Simulation summary

MgNaPbTl (space group F4̄3m) | r2SCAN | unit cell volume: 406.6 Å³ | number of formula units Z: 4
AmBa₂O₆Sb (space group R3̄) | r2SCAN | volume of the unit cell (hexagonal axes): 470.7 Å³ | number of formula units Z: 3